compound & symmetry & case & theory & surface electron affinity [eV] \\
\hline
tetragonal PaCl4(0 0 1) surface & I4_1/amd, no. 141 & 7.5-Å-thick slab & HISS & 3.7 \\